Simulation summary

crystal & space group & case & functional & remark & result \\
\hline
Ta10Ge7 & P-31m & - & r2SCAN & - & mean Ta Bader volume 15.4 Å3; mean Ge Bader volume 18.0 Å3 \\
CaLaPd5Ge2 & P4/mmm & - & r2SCAN & - & shortest Pd–Ge bond length 2.47 Å; shortest La–Pd bond length 3.00 Å; closest Pd–Pd contact distance 3.00 Å; shortest Ca–Pd bond length 3.27 Å \\
chalcopyrite MgSiAs2 & - & Y_Mg defect, sublattice concentration 1/16 & r2SCAN+D3(BJ) & doubtful: the moment doesn't fit the electron count, so bands are partly filled on this k-mesh & M_tot per cell 0.750 μ_B; maximum spin magnetic moment on a single atom 0.140 μ_B \\
KBaSb (110) & F-43m & 14.4 Å thick film & LAK & - & E_vac − E_CBM 2.19 eV \\
MnPd3O8 & P2/m & - & r2SCAN & the magnetic order is undecided & largest site-resolved magnetic moment 2.45 μ_B; saturation magnetic polarisation Js 0.00 T; E(lowest non-FM order) − E(FM) -7 meV per magnetic atom \\
Ta2NiIr & P4/mmm & - & r2SCAN & - & electric field gradient (EFG) Vzz at tantalum nuclei -6.67 ×10²¹ V/m²; unsigned quadrupole coupling constant (QCC) of Ta 511 MHz; highest nuclear quadrupole resonance frequency of tantalum 108 MHz; electric field gradient (EFG) Vzz at nickel nuclei -3.91 ×10²¹ V/m²; ηQ(Ni) 0.00 \\
Mg6AlGa & P4/mmm & - & PBEsol & - & atomic volume 20.4 Å³ per atom \\
Sr2CaN & Immm & - & r2SCAN+rVV10 & - & bare intraband plasma frequency ħω_p 2.63 eV; minimum principal-axis bare plasma energy ħω_p,min 2.46 eV; lowest-energy plasmon 8.40 eV; absorptance averaged over the solar spectrum in the opaque limit 67 %; luminous transmittance of a 10 nm thick film 66 %; hyperbolic bandwidth 0.00 eV \\
CoAl3 & C2/m & - & r2SCAN & - & shear modulus μ 92 GPa; Young modulus 223 GPa \\
ScAuNiGa & P63mc & - & vdW-DF3-opt2 & - & average DOS within approximately ±0.2 eV of the Fermi level 0.507 states/eV per atom \\
ScNiIr2 & P4/mmm & - & r2SCAN & - & hyperbolic bandwidth 0.00 eV; absorptive part ε2 of the interband dielectric function averaged from 800 to 2500 nm 56 \\
BaCuZnAl & R3m & - & vdW-DF3-opt2 & - & calculated energy band gap 0.00 eV \\
LiSi6N4 & P1 & - & HSE06 & - & calculated energy band gap 1.14 eV \\
Tm5Pd2In4 & Pbam & - & r2SCAN & - & mean Tm Bader volume 17.2 Å3; mean Pd Bader volume 24.9 Å3; mean In Bader volume 30.0 Å3 \\
BaMg3GeN4 & P-1 & - & HSE06 & - & calculated lowest direct bandgap 3.71 eV; crystallographic density Dx 4.62 g/cm³; decomposition energy (negative if stable) -50 meV atom⁻¹ \\
VPd6Cu & P4/mmm & - & r2SCAN & - & shear modulus μ 64.9 GPa; Young modulus 174 GPa; Poisson ratio 0.34; crystallographic density Dx 10.9 g/cm³; inverse volume compressibility 182 GPa; universal elastic anisotropy index 1.3 \\